According to r2SCAN+rVV10, a film of Sn (100) on Ga2O3 (11−20) (corundum structure) has an interface spacing of 2.16 Å.

At the r2SCAN+rVV10 level, HfAsTe [Immm, #71] shows a modulus of elasticity in shear of 68 GPa and a Young's modulus E of 165 GPa.

According to r2SCAN + SOC, electron transport in rhombohedral Ca3SiO5 [R3m, #160] has a Seebeck coefficient at 900 K and a carrier concentration of 1e+18 cm⁻³ of -555 uV/K, a Seebeck coefficient at 900 K and a carrier concentration of 1e+19 cm⁻³ of -358 uV/K and a Seebeck coefficient at 900 K and a carrier concentration of 1e+20 cm⁻³ of -173 uV/K.

According to r2SCAN, rhombohedral perovskite AlLaO3 ([0001]–[11-20] shear strain: +4.5%) has an electron band mass of 0.60 m0.

According to r2SCAN, La2Au4Ge3Bi [P-4m2, #115] has a N(E_F) with SOC of 0.36 per eV per atom.

At the SevenNet-0 (machine-learned potential) level, ZnSr3O [Pm-3m, #221] shows a bulk modulus B of 41 GPa.

According to r2SCAN, BeMgSi2P4 [I-4, #82] (for T = 600 K) has a median mean free path Λ of thermal energy carriers of 81 nm, a median velocity of the phonons responsible for heat conduction of 4.0 km/s and a τ_median of heat-conducting phonons of 18 ps.

At the r2SCAN+rVV10 level, R-3c Ga2O3(0001) on P63/mmc Ti(0001), which rearranged (remark: carriers leaked into the film; an idealized interface; this method failed its lab check) shows a frozen-ion inverse interfacial capacitance of -0.1 m²/F and an interface contribution to EOT (frozen ions) of 0.0 Å.

At the r2SCANh level, bixbyite La2O3 shows an a of 11.365 Å. As measured, it has a = 11.38 Å (bixbyite type).

According to r2SCAN+rVV10, amorphous Si88Zr12 oxynitride with 78% N (remark: a learned potential made the glass) has a harmonic phonon specific heat at 500 K of 0.843 J/g·K and a harmonic phonon specific heat at 600 K of 0.901 J/g·K.

According to r2SCAN+rVV10, Rh2PtTe6 [P-31m, #162] has a N(E_F) with SOC of 0.35 per eV per atom.

According to r2SCAN with HSE06 band edges, O-site F (FO) in TaBa3NaO6 [R-3c, #167] (remark: further charges may be stable) has an unpaired electron number in the q = +1 state of 0.00 and an unpaired electron number in the q = 0 state of 1.